Calculated properties

* Dy3GaO6 [Cmc21]: r2SCAN vibrational free energy (50 K) 61 meV/atom, vibrational free energy (100 K) 59 meV/atom, vibrational free energy (200 K) 49 meV/atom, vibrational free energy (298 K) 31 meV/atom, vibrational free energy (600 K) -62 meV/atom, vibrational free energy (1000 K) -241 meV/atom
* CrSi2 [Fddd], +3% biaxial strain in the (001) plane, other dimensions held: PBEsol+DMFT largest lasting moment of a d shell in the paramagnet 0.057 μB, largest instantaneous moment of a d shell 1.856 μB, mass enhancement of the quasiparticles 1.152
* pyrochlore iridate Ir<sub>2</sub>Lu<sub>2</sub>O<sub>7</sub>, point defect N<sub>O</sub> (next to 4 Lu), site fraction 1/28: r²SCAN+D3(BJ) substitution energy 5.00 eV
* C<sub>16</sub>H<sub>12</sub>O [P-1, #2]: r²SCAN+rVV10 mean electron mass 1.90 electron masses
* TaLi<sub>2</sub>O<sub>3</sub> [C2/m, #12], p-type transport: HSE06 with spin–orbit coupling Seebeck coefficient at 900 K (doping 1e+18 per cm³) 742 μV/K, Seebeck coefficient at 900 K (doping 1e+19 per cm³) 549 μV/K, Seebeck coefficient at 900 K (doping 1e+20 per cm³) 353 μV/K, Seebeck coefficient at 900 K (doping 1e+21 per cm³) 168 μV/K
* Ti<sub>2</sub>GeO<sub>6</sub> [Ibam, #72]: HSE06 computed least direct gap 5.62 eV, computed band gap with spin-orbit coupling 5.62 eV, density 2.48 g/cm³, energy above competing phases 52 meV/atom
* Li3Ba2TaN4 [C2/c]: r2SCAN density 5.73 g/cm³, energy above competing phases -9 meV/atom, cohesive energy 4.62 eV/atom
* NiAl(110) on Zr-ended SrZrO3(010) (orthorhombic perovskite structure): r²SCAN+rVV10 (remark: this method failed a lab check: a work of adhesion's change between two substrates) work of separation 1.29 J/m², work of adhesion (at most twice the metal's surface energy) 1.29 J/m², contact angle 111 degrees